| formula | symmetry | case | functional | remark | result |
|---|---|---|---|---|---|
| PdGa | Pm-3m, #221 | - | r2SCAN | - | density of states within about 0.2 eV of the Fermi energy 0.325 states/eV per atom; mean Fermi speed 9.217 10⁵ m/s |
| CrB-type yttrium monosilicide | - | +2.25% [001]/[010] shear strain | rSCAN | - | density of states within about 0.2 eV of the Fermi energy 0.485 states/eV per atom; mean Fermi speed 4.610 10⁵ m/s |
| RhCu7 | Fm-3m, #225 | - | GAM | - | density of states within about 0.2 eV of the Fermi energy 0.438 states/eV per atom |
| TaW2S2Se4 | P3m1, #156 | pressure: 4 GPa | r2SCAN | - | density of states within about 0.2 eV of the Fermi energy 0.285 states/eV per atom |
| CoNi2 | Cmcm, #63 | - | HSE06 | - | density of states within about 0.2 eV of the Fermi energy 0.357 states/eV per atom; spin polarization around the Fermi energy -42.58 %; maximum site-projected spin moment 2.216 μB |
| RuPdNi2B2 | Fmm2 | -0.8% biaxial strain in the (010) plane | OFR2 | doubtful: the average over energy may be far from the value at the Fermi level itself, and can even change the other way | density of states within about 0.2 eV of the Fermi energy 0.490 states/eV per atom |
| La2Zr3Zn2 | R3m, #160 | - | vdW-DF-cx | - | density of states within about 0.2 eV of the Fermi energy 0.798 states/eV per atom |
| NbRhNi2 | P4/mmm, #123 | - | HSE06 | - | density of states within about 0.2 eV of the Fermi energy 0.215 states/eV per atom; mean Fermi speed 4.125 10⁵ m/s; Voigt–Reuss–Hill shear modulus 121.2 GPa; VRH-averaged elastic modulus E 312.5 GPa; elastic modulus C11 380.7 GPa; elastic modulus C12 208.3 GPa |
| MgTiPt4Ga2 | Amm2 | - | r2SCAN | - | density of states within about 0.2 eV of the Fermi energy 0.432 states/eV per atom |
| (110)-oriented Y3Sc7 surface | C2/m, #12 | 9.0 Å thin film | LDA | - | density of states within about 0.2 eV of the Fermi energy 2.210 states/eV per atom |
| TaNbMoRh | F-43m | - | WC | - | density of states within about 0.2 eV of the Fermi energy 0.981 states/eV per atom; mean Fermi speed 3.486 10⁵ m/s |
| SrNi2Cd | R-3m | - | HSE06 | - | density of states within about 0.2 eV of the Fermi energy 0.357 states/eV per atom |
| AuBiTe2 | R-3m, #166 | - | HSE12 | - | density of states within about 0.2 eV of the Fermi energy 0.220 states/eV per atom; mean Fermi speed 8.474 10⁵ m/s |
| Hf4ZnInN2 | P-6m2, #187 | - | r²SCAN+rVV10+SOC | - | density of states within about 0.2 eV of the Fermi energy 0.308 states/eV per atom |
| Si2CGe | P-4m2, #115 | pressure: 2.5 GPa | vdW-DF-cx | - | density of states within about 0.2 eV of the Fermi energy 0.173 states/eV per atom; mean Fermi speed 4.689 10⁵ m/s |
| Hf2CO | P4/nmm, #129 | at the lattice parameters of Hf2CN | r2SCAN | - | density of states within about 0.2 eV of the Fermi energy 0.315 states/eV per atom |
| Mg3Y3RhSi2 | P-62m, #189 | - | GAM | - | density of states within about 0.2 eV of the Fermi energy 0.540 states/eV per atom |
| SrFeCoSi2 | I-4m2, #119 | (001)-plane biaxial strain: +2.25% | MS-B86bl | - | density of states within about 0.2 eV of the Fermi energy 0.520 states/eV per atom; strain energy per atom 11.97 meV per atom; mean in-plane stress σ_∥ (positive = tensile) 5.168 GPa |
| (110)-oriented MnCo3Ga4 surface | P4/mmm, #123 | 9.9 Å thin film | r2SCAN | - | density of states within about 0.2 eV of the Fermi energy 0.435 states/eV per atom; spin polarization around the Fermi energy -10.30 %; maximum site-projected spin moment 4.105 μB |
| Ti3Se2S4 | C2/m, #12 | pressure: 4 GPa | rVV10 | - | density of states within about 0.2 eV of the Fermi energy 0.247 states/eV per atom |
| Mg2AgAl | P63/mmc, #194 | - | r²SCAN+SOC | - | density of states within about 0.2 eV of the Fermi energy 0.241 states/eV per atom |
| CoNi3Si4 | R3 | +3% biaxial strain in the (11-20) plane | PBEsol | - | density of states within about 0.2 eV of the Fermi energy 0.324 states/eV per atom; strain energy per atom 18.91 meV per atom; mean in-plane stress σ_∥ (positive = tensile) 8.851 GPa |
| Ga3O | P6322 | - | WC | - | density of states within about 0.2 eV of the Fermi energy 0.186 states/eV per atom |
| TaPd6Zn | P4/mmm, #123 | - | r2SCAN | - | density of states within about 0.2 eV of the Fermi energy 0.381 states/eV per atom |